4H-silicon carbide, interstitial manganese atom (Mn_i)
functional: hybrid DFT (HSE06)
luminescence band width at 300 K for capture of an electron by the defect with charge +2: 0.43 eV

bixbyite In2O3 (space group Ia-3), Co on In's site, site 8a at 0 0 0
functional: hybrid DFT (HSE06)
remark: further charges may be stable
luminescence band width at 300 K for capture of an electron by the defect with charge +1: 0.50 eV

γ-yttrium disilicate (space group P2_1/c), missing yttrium atom (v_Y)
functional: r2SCAN with HSE06 band edges
luminescence band width at 300 K for capture of an electron by the defect with charge -2: 0.82 eV

strontium gallate (space group P2_1/c), manganese substituting for gallium (Mn_Ga), site multiplicity 4, Wyckoff letter e, coordinates 0.22 0.56 0.37
functional: r2SCAN with HSE06 band edges
remark: further charges may be stable
emission linewidth at 300 K for hole capture by the 0 charge state: 0.73 eV

Sr3WN4 (strontium tungsten nitride) (space group Pmn2_1), carbon substituting for nitrogen (C_N), 4b site (0.2, 0.69, 0.55)
functional: r2SCAN with HSE06 band edges
remark: further charges may be stable
emission linewidth at 300 K for hole capture by the -1 charge state: 0.42 eV

ZnInGaO4 (space group R3m), Ce on Zn's site
functional: hybrid DFT (HSE06)
remark: further charges may be stable
emission linewidth at 300 K for hole capture by the +1 charge state: 0.69 eV

β-silicon nitride (space group P6_3/m), hydrogen substituting for nitrogen (H_N), crystallographic site 2c: x/a = 1/3, y/b = 2/3, z/c = 0.25
functional: r2SCAN with HSE06 band edges
luminescence band width at 300 K for capture of an electron by the defect with charge +2: 0.72 eV

4H-zinc sulfide, sulfur-on-zinc antisite (S_Zn), Wyck. 2b, frac. coords. 1/3 2/3 0.25
functional: DD-RSH-CAM
emission linewidth at 300 K for hole capture by the -1 charge state: 0.60 eV

ordered AlSb0.5As0.5 (space group P-4m2), antimony-on-aluminum antisite (Sb_Al)
functional: hybrid DFT (HSE06)
luminescence band width at 300 K for capture of an electron by the defect with charge +2: 0.27 eV

magnesium orthogermanate (space group Pnma), magnesium-on-germanium antisite (Mg_Ge)
functional: r2SCAN with HSE06 band edges
remark: further charges may be stable
luminescence band width at 300 K for capture of an electron by the defect with charge -1: 0.71 eV

CsNaTiO3 (cesium sodium titanium oxide) (space group Cmcm), barium substituting for cesium (Ba_Cs)
functional: r2SCAN with HSE06 band edges
remark: further charges may be stable
emission linewidth at 300 K for hole capture by the 0 charge state: 0.65 eV

2H-tungsten disulfide (space group P6_3/mmc), ruthenium substituting for tungsten (Ru_W)
functional: r2SCAN+rVV10 with HSE06 band edges
luminescence band width at 300 K for capture of an electron by the defect with charge +1: 0.22 eV

TbTaO4 (space group C2/c), O vacancy, site 8f at 0.24 0.47 0.21
functional: r2SCAN with HSE06 band edges
emission linewidth at 300 K for hole capture by the +1 charge state: 0.69 eV

MgZn2Se3 (magnesium zinc selenide) (space group Cc), interstitial zinc (Zn_i)
functional: r2SCAN with HSE06 band edges
remark: further charges may be stable
emission linewidth at 300 K for hole capture by the 0 charge state: 0.35 eV

scheelite-type rubidium periodate, fluorine substituting for oxygen (F_O)
functional: r2SCAN with HSE06 band edges
emission linewidth at 300 K for hole capture by the 0 charge state: 0.71 eV

calcium gallate (space group Pna2_1), missing gallium atom (v_Ga), 4a (0.15, 0.24, 0.35)
functional: r2SCAN with HSE06 band edges
remark: further charges may be stable
emission linewidth at 300 K for hole capture by the -3 charge state: 0.52 eV

ordered Sn0.5Ge0.5O2 (space group Cmmm), nitrogen substituting for oxygen (N_O), site multiplicity 4, Wyckoff letter h, frac. coords 0.21 0 0.5
functional: r2SCAN with HSE06 band edges
remark: further charges may be stable
emission linewidth at 300 K for hole capture by the -1 charge state: 0.61 eV

ordered Ga1.5Al0.5O3 (space group R-3), holmium substituting for gallium (Ho_Ga), 6c site (0, 0, 0.18)
functional: r2SCAN with HSE06 band edges
luminescence band width at 300 K for capture of an electron by the defect with charge +1: 0.75 eV

B1 La1 O5 Si1 (space group P3_1), phosphorus substituting for silicon (P_Si)
functional: r2SCAN with HSE06 band edges
emission linewidth at 300 K for hole capture by the -3 charge state: 0.70 eV

Na3SbO3 (space group I-43m), Cr on Sb's site
functional: r2SCAN with HSE06 band edges
luminescence band width at 300 K for capture of an electron by the defect with charge +1: 0.68 eV

Cs3Y(PO4)2 (space group P21), N on O's site, site 2a at 0.48 0.8 0.21
functional: r2SCAN with HSE06 band edges
luminescence band width at 300 K for capture of an electron by the defect with charge 0: 0.77 eV

ordered Mg0.4Zn0.6Se0.2S0.8 (space group I-4m2), missing magnesium atom (v_Mg)
functional: r2SCAN with HSE06 band edges
remark: further charges may be stable
luminescence band width at 300 K for capture of an electron by the defect with charge -1: 0.37 eV

fluorite ceria, carbon substituting for oxygen (C_O)
functional: DD-RSH-CAM
remark: further charges may be stable
emission linewidth at 300 K for hole capture by the -1 charge state: 0.53 eV

Ba2Hf3O8 (barium hafnium oxide) (space group C2/m), missing barium atom (v_Ba)
functional: r2SCAN with HSE06 band edges
luminescence band width at 300 K for capture of an electron by the defect with charge -1: 0.74 eV